DFT results

crystal & space group & theory & result \\
\hline
La$_{2}$AgIn$_{3}$ & Cm & SevenNet-l3i5 (machine-learned potential) & unit cell volume 335.5 Å³; number of formula units Z 2; volume per atom 27.96 Å³ \\
WMn$_{3}$Ni$_{12}$ & Im$\bar{3}$m & DFT-r2SCAN & unit cell volume 361.6 Å³; number of formula units Z 2 \\
AgBSe$_{2}$ & C2/m & DFT-r2SCAN & unit cell volume 327.1 Å³; number of atoms in the cell 16 \\
diantimony trisulfide & C2/m & PBEsol+D3 & unit cell volume 230.1 Å³; number of atoms in the cell 10 \\
HfIr3 & Pm-3m & DFT-PBEsol & unit cell volume (Z = 1) 60.39 Å³; volume per atom 15.10 Å³ \\
Mg$_{3}$In & P6$_{3}$/mmc & SevenNet-0 (machine-learned potential) & unit cell volume 182.8 Å³; number of formula units Z 2; volume per atom 22.86 Å³ \\
MgW$_{4}$AlC$_{2}$ & P$\bar{6}$m2 & SOGGA & unit cell volume 107.8 Å³; number of atoms in the cell 8; volume per atom 13.48 Å³ \\
orthorhombic magnesium germanium nitride & Pna2$_{1}$ & DFT-r2SCAN & unit cell volume 187.8 Å³; number of atoms in the cell 16 \\
GaAlS$_{3}$ & Cmc2$_{1}$ & PET-OMAD-S+D3(BJ) (machine-learned potential) & unit cell volume (Z = 4) 369.1 Å³ \\
TiWO$_{5}$ & Pmn2$_{1}$ & PET-OMAD-S (machine-learned potential) & unit cell volume (Z = 2) 183.1 Å³ \\
Nb2Fe3Ni & R-3m & DFT-r2SCAN & unit cell volume (hexagonal axes) 239.4 Å³; number of atoms in the cell 18; volume per atom 13.30 Å³ \\
Co$_{2}$TiIn & P6$_{3}$/mmc & DFT-r2SCAN & unit cell volume (8 atoms) 117.2 Å³; volume per atom 14.65 Å³ \\
LaAl2N3 & Cmc21 & DFT-r2SCAN & unit cell volume 316.3 Å³; number of atoms in the cell 24 \\
germanium carbide & P6$_{3}$/mmc & GFN1-xTB (tight binding) & unit cell volume (Z = 2) 44.47 Å³ \\
rhombohedral dibismuth triselenide & R$\bar{3}$m & MACE-MPA-0+D3(BJ) (machine-learned potential) & unit cell volume (hexagonal axes) 424.3 Å³; number of formula units Z 3 \\
CaIr2SiGe & I4mm & vdW-DF-cx & unit cell volume 172.4 Å³; number of formula units Z 2 \\
lithium aluminum diselenide & I4/mcm & DFT-PBEsol & unit cell volume 327.4 Å³; number of formula units Z 4 \\
ordered PbZr$_{0.5}$Ti$_{0.5}$O$_{3}$ & R3m & DFT-HSE06 & unit cell volume (hexagonal axes) 402.9 Å³; number of atoms in the cell 30; volume per atom 13.43 Å³ \\
Cu2O & Pn-3m & DFT-PBEsol & unit cell volume (Z = 2) 75.83 Å³; volume per atom 12.64 Å³ \\
Ni$_{2}$Ga$_{3}$ & P$\bar{3}$m1 & r2SCAN+rVV10 & unit cell volume 67.25 Å³; number of formula units Z 1 \\
FeB & P-6m2 & DFT-r2SCAN & unit cell volume 16.04 Å³; number of formula units Z 1 \\
Hf$_{7}$WO$_{16}$ & Fm$\bar{3}$m & DFT-r2SCAN & unit cell volume (Z = 4) 1027 Å³ \\
ordered MgS$_{0.25}$Te$_{0.25}$Se$_{0.5}$ & Amm2 & SevenNet-l3i5 (machine-learned potential) & unit cell volume (16 atoms) 442.5 Å³ \\
MgCuZn & Pm & DFT-r2SCAN & unit cell volume (6 atoms) 88.82 Å³; volume per atom 14.80 Å³ \\